First-principles data

BaGe2O5 (barium digermanate) in Cmce, temperature: 600, bands: hse06, doping: 19 by r²SCAN's bands fitted to HSE06's (with spin-orbit coupling) => band gap Eg used in the calculation (HSE06 including spin–orbit interaction, overlap counted as negative) 3.97 eV